Sn2Li3 in P21/m, #11 by DFT (r2SCAN) → energy above the ground-state hull 10 meV per atom, cohesion energy 2.62 eV per atom, density of states at the Fermi level 0.17 per eV per atom, bare linear specific-heat coefficient γb 2.05 mJ/(mol K²), calculated density 4.32 g cm⁻³, DFT+SOC formation energy -0.371 eV per atom
hcp strontium (Sr) in P63/mmc, #194 by PET-OMAD-S (machine-learned potential) → lowest optical-branch frequency at the BZ center (negative for an imaginary mode) 42.08 cm^-1, αV/3 (300 K) 23.00 10⁻⁶/K, linear thermal expansivity normal to the c-axis at 300 K 23.81 10⁻⁶/K, linear expansion coefficient α∥c at 300 K 21.38 10⁻⁶/K, thermodynamic Grüneisen parameter γth at 300 K 1.028, heat capacity at constant pressure (300 K) 25.23 J/(mol K); vs expt.: Sr (Fm-3m): linear thermal expansion coefficient 23 10⁻⁶/K, Grüneisen parameter 0.93; Sr (fcc, Fm-3m): heat capacity 26.4 J/(mol K)
Ga2Au2Sr in P4/nmm, #129 by DFT (r2SCAN) → energy above the ground-state hull 0.0 meV per atom, cohesion energy 3.50 eV per atom, density of states at the Fermi level 0.41 per eV per atom, bare linear specific-heat coefficient γb 4.85 mJ/(mol K²), calculated density 9.65 g cm⁻³, DFT+SOC formation energy -0.658 eV per atom
Ga8RuCo5Fe2 in I4/mmm, #139 by PBEsol+DMFT → electronic specific-heat coefficient γ 62.22 mJ/(mol K²)
Hf2V3Mn in R-3m by DFT (r2SCAN) → energy above the ground-state hull 0.0 meV per atom, cohesion energy 5.09 eV per atom, density of states at the Fermi level 0.87 per eV per atom, bare linear specific-heat coefficient γb 12.36 mJ/(mol K²), calculated density 9.64 g cm⁻³, DFT+SOC formation energy -0.102 eV per atom
Ni7BiS16 in R-3, #148 by r²SCAN, harmonic → band-edge frequency ratio f_upper/f_lower of the first phononic bandgap calculated with r2SCAN (1 if no gap exists) 1.46, E_ZPE (r2SCAN) 41.7 meV per atom, S_vib(298 K, r2SCAN) 658 J/(mol K)
CaTaWO6 in P42nm by r²SCAN+U → vibrational contribution to the entropy at 50 K 10.8 J/(mol K), vibrational contribution to the entropy at 100 K 42.3 J/(mol K), vibrational contribution to the entropy at 200 K 112.5 J/(mol K), vibrational contribution to the entropy at 298 K 173.7 J/(mol K), vibrational contribution to the entropy at 600 K 307.8 J/(mol K), vibrational contribution to the entropy at 1000 K 416.7 J/(mol K)
In2V2C in P63/mmc, #194 by PBEsol+DMFT → electronic specific-heat coefficient γ 8.395 mJ/(mol K²)